First-principles data

Ti2NbVSi4 (Pmmm, #47) (-3% biaxial strain in the (010) plane) was studied in GGA-PBEsol, where its volume per atom equals 13.7 Å3/atom.
Within r²SCAN, Cu4In (Imma) is found to have a width of the photon-energy range with hyperbolic dispersion of 0.00 eV and a mean ε2 over 800–2500 nm (interband only, no Drude term) of 24.